Calculated properties

We ran PET-OMat-S+D3(BJ) (machine-learned potential) on WSeS (tungsten sulfoselenide) [P-3m1, no. 164] and found that its unit cell volume is 112.8 Å³ and its number of formula units Z is 2.

We ran r2SCAN meta-GGA on Y4RuCu3 [P4/mmm, no. 123] and found that its unit cell volume is 163.9 Å³ and its number of atoms in the cell is 8.

When Y2MnPd4As3 [P-4m2, no. 115] is calculated with SevenNet-l3i5 (machine-learned potential), the unit cell volume (Z = 1) is 188.5 Å³.

We ran PET-OMAD-S+D3(BJ) (machine-learned potential) on In2Ga4AlN7 [Imm2, no. 44] and found that its unit cell volume is 338.9 Å³ and its number of atoms in the cell is 28.

When SnPbGe2Si16 [Pm, no. 6] is calculated with DFT (PBE), the unit cell volume is 445.0 Å³ and the number of atoms in the cell is 20.

We ran GFN1-xTB (tight binding) on WMo3S6Se2 [Pm, no. 6] (remark: doubtful: it relaxed to a cell whose proportions differ from the given one's by over 8%) and found that its unit cell volume is 216.1 Å³, its number of atoms in the cell is 12 and its volume per atom is 18.01 Å³.

We ran PBE+D3 on KTiO(AsO4) (potassium titanyl arsenate) [Pna21, no. 33] and found that its unit cell volume is 940.2 Å³ and its number of formula units Z is 8.

We ran DFT (PBEsol) on GaAl5P5As [P3m1, no. 156] and found that its unit cell volume is 249.7 Å³ and its number of formula units Z is 1.

We ran DFT (PBEsol) on Cd2MgS3 [Cc, no. 9] and found that its unit cell volume (Z = 4) is 575.8 Å³.

We ran HSE06 hybrid DFT on Ti4SiC2S [P-6m2] and found that its unit cell volume is 99.59 Å³ and its number of formula units Z is 1.

When MgCoNi3O8 [R-3m] is calculated with r²SCAN+rVV10, the unit cell volume (hexagonal axes) is 384.4 Å³ and the number of atoms in the cell is 39.

When NbAuAl2 [P4/mmm] is calculated with rev-vdW-DF2, the unit cell volume is 66.18 Å³, the number of atoms in the cell is 4 and the volume per atom is 16.55 Å³.